Simulation summary

We ran r2SCAN meta-GGA on La2Ni4InGe3 (space group P-4m2, tetragonal) and found that its interband imaginary permittivity ε″ at 0.5 eV is 72, its interband imaginary permittivity ε″ at 0.75 eV is 32, its interband imaginary permittivity ε″ at 1 eV is 23, its interband imaginary permittivity ε″ at 1.25 eV is 17, its interband imaginary permittivity ε″ at 1.5 eV is 16 and its interband imaginary permittivity ε″ at 2 eV is 14.
When Ba2PuN3 (space group Cmcm, orthorhombic) is calculated with HSE06 hybrid DFT, the calculated minimum direct band gap is 1.06 eV.
We ran r2SCAN+rVV10 on C26H24Cd2N6O14 (space group P-1, triclinic) and found that its first-neighbor distance r(H–O) is 0.97 Å, its first-neighbor distance r(H–C) is 1.08 Å, its first-neighbor distance r(N–O) is 1.22 Å, its first-neighbor distance r(C–O) is 1.25 Å, its first-neighbor distance r(N–C) is 1.33 Å and its smallest carbon–carbon separation d_min is 1.37 Å.
We ran HSE06 hybrid DFT on RbSbTeO6 (space group Imma) and found that its BTE-calculated a-axis lattice thermal conductivity κ_L at T = 300 K at the HSE06 level is 3.78 W m-1 K-1, its lattice thermal conductivity κ_b at 300 K from HSE06 BTE calculations is 3.73 W m-1 K-1, its BTE-predicted c-direction phonon thermal conductivity κ_ph at 300 K in HSE06 is 4.07 W m-1 K-1, its phonon MFP at 50% of cumulative κ_L at 300 K from the HSE06 Boltzmann transport equation is 10.1 nm, its direction-averaged LTC in the isotopically pure limit at 300 K (phonon BTE at the HSE06 level) is 3.89 W m-1 K-1 and its fractional four-phonon scattering rate Γ_4/Γ_tot of heat-carrying phonons at 300 K from the HSE06 Boltzmann transport equation (BTE) is 20.8 %.
We ran HSE06 hybrid DFT on La2Au (space group R-3m) (on the lattice of La2Rh) and found that its density of states N(E) averaged over approximately E_F ± 0.2 eV is 0.817 states/eV per atom and its avg. Fermi velocity v_F is 4.150 10⁵ m/s.
We ran r2SCAN with spin–orbit coupling on electrons in sodalite-type Mg4P6N12S and found that its peak thermoelectric power factor per relaxation time at 900 K for a thermopower magnitude of 100 μV/K or more is 13 ×10¹⁰ W/(m K² s).
When the (120) surface of Ag2HgSiS4 (space group Pmn21) (ending in Ag over S, Hg (out of HgS), S (out of HgS) and S) is calculated with r2SCAN meta-GGA, the surface energy γ is 0.22 J/m^2.
When NiCuAs (space group P4/nmm, tetragonal) is calculated with DFT-LDA, the density of states N(E) averaged over approximately E_F ± 0.2 eV is 0.656 states/eV per atom.
We ran DFT (PBEsol) on MgHgS2 (space group R-3m, rhombohedral) and found that its frequency of the lowest Γ-point optical mode (negative values denote imaginary frequencies) is 82.87 cm⁻¹, its average high-frequency dielectric constant is 6.034, its polarization-averaged long-wavelength refractive index is 2.457 and its refractive index difference n_e − n_o is 0.908.
We ran r2SCAN+rVV10 on RbCeSe2 (space group R-3m, rhombohedral) and found that its magnetization M is 0.00 μ_B/atom.
We ran r2SCAN+rVV10 on cubic YN(100) deposited on tetragonal RbAlF4(001) and found that its W_sep is 0.237 J/m^2, its shortest interatomic distance across the interface is 3.02 Å and its interfacial dipole energy is 1.10 eV.
When CeAc2CrO6 (space group Fm-3m, cubic) is calculated with r2SCAN+U, the mean atoms-in-molecules (AIM) basin volume for Ce is 15.2 Å3, the mean atoms-in-molecules (AIM) basin volume for Cr is 7.1 Å3, the mean atoms-in-molecules (AIM) basin volume for Ac is 22.9 Å3 and the mean atoms-in-molecules (AIM) basin volume for O is 13.3 Å3.